DFT results

YScPt$_{2}$Sb$_{2}$ (#115) was studied in PBEsol, where its average linear CTE at 300 K equals 9.108 ×10⁻⁶ K⁻¹, its heat-capacity-weighted average of the mode Grüneisen parameters at 300 K equals 1.792, its constant-pressure heat capacity (Cp) at 300 K equals 145.02 J/(mol K) and its entropy at 298.15 K equals 219.06 J/(mol K). When Bi2Pt (α) is measured, the linear thermal expansion coefficient is 11 10⁻⁶/K (293 K). Bi$_{2}$Pt (#225) was studied in r²SCAN, where its average linear CTE at 300 K equals 12.68 ×10⁻⁶ K⁻¹, its heat-capacity-weighted average of the mode Grüneisen parameters at 300 K equals 2.289, its constant-pressure heat capacity (Cp) at 300 K equals 76.53 J/(mol K) and its entropy at 298.15 K equals 150.21 J/(mol K). Al3BP4 (Cm) was studied in PET-OMAD-S (machine-learned potential), where its average linear CTE at 300 K equals 2.316 ×10⁻⁶ K⁻¹, its heat-capacity-weighted average of the mode Grüneisen parameters at 300 K equals 0.354, its constant-pressure heat capacity (Cp) at 300 K equals 158.96 J/(mol K) and its entropy at 298.15 K equals 158.24 J/(mol K). TiNb$_{2}$Al$_{9}$ (#164) was studied in PET-OMAD-S (machine-learned potential), where its average linear CTE at 300 K equals 15.71 ×10⁻⁶ K⁻¹, its heat-capacity-weighted average of the mode Grüneisen parameters at 300 K equals 2.150, its constant-pressure heat capacity (Cp) at 300 K equals 277.1 J/(mol K) and its entropy at 298.15 K equals 312.5 J/(mol K). Within PET-OMAD-S (machine-learned potential), Li$_{4}$BaSr$_{3}$P$_{4}$ (#12) is found to have an average linear CTE at 300 K of 12.95 ×10⁻⁶ K⁻¹, a heat-capacity-weighted average of the mode Grüneisen parameters at 300 K of 0.984, a constant-pressure heat capacity (Cp) at 300 K of 273.4 J/(mol K) and an entropy at 298.15 K of 370.9 J/(mol K). Measurements on InBi (B10 tetragonal, P4/nmm) find a linear thermal expansion coefficient of -85 10⁻⁶/K (along c, 298 K) and a Grüneisen parameter of 0.6 (298 K, approximate value). indium bismuthide (InBi) (#216) was studied in PBEsol, where its average linear CTE at 300 K equals 2.444 ×10⁻⁶ K⁻¹, its heat-capacity-weighted average of the mode Grüneisen parameters at 300 K equals 0.245, its constant-pressure heat capacity (Cp) at 300 K equals 49.06 J/(mol K) and its entropy at 298.15 K equals 103.04 J/(mol K). Cu$_{2}$TlGaSe$_{4}$ (#82) was studied in r²SCAN, where its average linear CTE at 300 K equals 9.375 ×10⁻⁶ K⁻¹, its heat-capacity-weighted average of the mode Grüneisen parameters at 300 K equals 1.026, its constant-pressure heat capacity (Cp) at 300 K equals 192.80 J/(mol K) and its entropy at 298.15 K equals 318.24 J/(mol K). half-Heusler ScPtSb was studied in PBEsol, where its average linear CTE at 300 K equals 8.590 ×10⁻⁶ K⁻¹, its heat-capacity-weighted average of the mode Grüneisen parameters at 300 K equals 1.738, its constant-pressure heat capacity (Cp) at 300 K equals 71.67 J/(mol K) and its entropy at 298.15 K equals 103.17 J/(mol K). Within PBEsol, half-Heusler TiIrSb is found to have an average linear CTE at 300 K of 6.455 ×10⁻⁶ K⁻¹, a heat-capacity-weighted average of the mode Grüneisen parameters at 300 K of 1.651, a constant-pressure heat capacity (Cp) at 300 K of 70.41 J/(mol K) and an entropy at 298.15 K of 93.84 J/(mol K). As measured, Pb (Fm-3m) has a linear thermal expansion coefficient of 29 10⁻⁶/K (typical value), a Grüneisen parameter of 2.73 (293 K, from expansion), a heat capacity of 26.9 J/(mol K) (fcc, 293 K) and a standard entropy of 64.81 J/(mol K) (cubic, 298 K). Within PET-OMAD-S (machine-learned potential), Pb (Fm-3m) is found to have an average linear CTE at 300 K of 31.45 ×10⁻⁶ K⁻¹, a heat-capacity-weighted average of the mode Grüneisen parameters at 300 K of 2.675, a constant-pressure heat capacity (Cp) at 300 K of 26.72 J/(mol K) and an entropy at 298.15 K of 64.95 J/(mol K). Within PBEsol, rubidium silanide (RbSiH3) (#11) (remark: doubtful) is found to have an average linear CTE at 300 K of 57.65 ×10⁻⁶ K⁻¹, a heat-capacity-weighted average of the mode Grüneisen parameters at 300 K of 1.510, a constant-pressure heat capacity (Cp) at 300 K of 79.80 J/(mol K) and an entropy at 298.15 K of 108.85 J/(mol K). As measured, ZrAl3 (tetragonal, I4/mmm) has a linear thermal expansion coefficient of 12.1 10⁻⁶/K. Within r²SCAN, zirconium trialuminide (ZrAl3) (#166) is found to have an average linear CTE at 300 K of 10.72 ×10⁻⁶ K⁻¹, a heat-capacity-weighted average of the mode Grüneisen parameters at 300 K of 1.632, a constant-pressure heat capacity (Cp) at 300 K of 91.60 J/(mol K) and an entropy at 298.15 K of 97.84 J/(mol K).